DFT results

- TlMn₂CrO₆ in #2: r2SCAN+rVV10 cell volume V (20 atoms) 258.6 Å³
- ZnSiF₆ in #148: r2SCAN meta-GGA conventional cell volume (hexagonal axes, Z = 3) 264.7 Å³
- K2MgZnSTe2 in Cm: PET-OMAD-S (machine-learned potential) unit cell volume (Z = 2) 420.7 Å³
- Zn₂Pb₂AsP₂Sb in #1: DFT (PBEsol) unit cell volume 209.7 Å³, number of atoms in the cell 8, volume per atom 26.22 Å³
- rock salt ZnPo: GAM unit cell volume 240.1 Å³, number of atoms in the cell 8
- ErNbS₄ in #119: DFT (PBEsol) unit cell volume 271.9 Å³, number of atoms in the cell 12
- SnSi₂ in #156: PET-OMat-S (machine-learned potential) conventional cell volume 151.5 Å³, number of formula units Z 2
- CoWTe₄ in #194: r2SCAN+rVV10 conventional cell volume (Z = 2) 293.2 Å³